Calculated properties

compound  space group  case  theory  result
La2GaGe2  Amm2  -  r2SCAN  net magnetization 0.10 Bohr magnetons per atom
Gd<sub>5</sub>Sb<sub>2</sub>Si<sub>2</sub>  Cmce  -  PBE  net magnetization 4.06 Bohr magnetons per atom
B<sub>2</sub>Hg<sub>2</sub>O<sub>5</sub>  P2<sub>1</sub>/m  -  r²SCAN+rVV10  density ρ 6.89 g/cm³; E<sub>compound</sub> − E<sub>competing</sub> phases 88 meV/atom; cohesive energy per atom 4.72 eV per atom
BaO<sub>5</sub>Yb<sub>4</sub>  R-3m  -  r2SCAN  ΔE<sub>f</sub> -3.09 eV per atom
HfSe<sub>4</sub>Zr  P2<sub>1</sub>/m  2D form, layer count 1  PBE+D3(BJ)  cleavage energy 0.45 J/m^2
AsB<sub>2</sub>N  P-4m2  biaxial ε<sub>∥</sub> = -1%, (001) plane  r²SCAN+rVV10  strain energy E<sub>s</sub> 2.862 meV/atom; average in-plane stress (tensile positive) -4.759 GPa
AgLaO<sub>12</sub>Ta<sub>4</sub>  Amm2  -  r2SCAN  net magnetization 0.00 Bohr magnetons per atom
BaI<sub>4</sub>Li<sub>2</sub>  P4/nbm  (100) surface  r²SCAN+rVV10  E<sub>surf</sub> 0.23 J/m^2